DFT results

[r2SCAN] tetragonal Sr2SeO5 [I4mm]: nearest neighbours (Se–O) = 1.66 Å, nearest neighbours (Sr–O) = 2.58 Å
[r2SCAN+rVV10] C10H18N2O5 [P21]: nearest neighbours (H–N) = 1.02 Å, nearest neighbours (H–O) = 1.02 Å, nearest neighbours (C–H) = 1.09 Å, nearest neighbours (C–O) = 1.22 Å
[r2SCAN] hexagonal Y3Ir2PdIn3 [P-62m]: nearest neighbours (Pd–In) = 2.75 Å, nearest neighbours (Ir–In) = 2.84 Å, nearest neighbours (Y–Ir) = 2.99 Å
[r2SCAN+rVV10] RaCuAs [P63/mmc]: nearest neighbours (Cu–As) = 2.52 Å, nearest neighbours (Ra–Cu) = 3.47 Å
[r2SCAN+U] AgCuCrF6 [C2/c]: nearest neighbours (Cr–F) = 1.88 Å, nearest neighbours (Cu–F) = 1.94 Å, nearest neighbours (Ag–F) = 2.35 Å
[r2SCAN] monoclinic Sr6Au2O [P2_1/c]: nearest neighbours (Sr–O) = 2.56 Å, nearest neighbours (Sr–Au) = 3.13 Å
[r2SCAN] tetragonal MgMnPt2 [P4/mmm]: nearest neighbours (Mn–Pt) = 2.71 Å, nearest neighbours (Mg–Pt) = 2.75 Å
[r2SCAN] Cs2Mg(H2P2O7)2·2H2O [P-1]: nearest neighbours (H–O) = 0.98 Å, nearest neighbours (P–O) = 1.50 Å, nearest neighbours (Mg–O) = 2.03 Å, nearest neighbours (Cs–O) = 3.09 Å
[r2SCAN+rVV10] Mn4CrTe8 [C2/m]: nearest neighbours (Mn–Te) = 2.71 Å, nearest neighbours (Cr–Te) = 2.75 Å
[r2SCAN] orthorhombic AuSb2As [Pmm2]: nearest neighbours (Sb–As) = 2.67 Å, nearest neighbours (Au–Sb) = 2.86 Å
[r2SCAN] rhombohedral Sr2CaRh3O8 [R3m]: nearest neighbours (Rh–O) = 2.01 Å, nearest neighbours (Ca–O) = 2.19 Å, nearest neighbours (Sr–O) = 2.29 Å
[r2SCAN] monoclinic K2PbIn2O6 [C2/m]: nearest neighbours (Pb–O) = 2.19 Å, nearest neighbours (In–O) = 2.20 Å, nearest neighbours (K–O) = 2.74 Å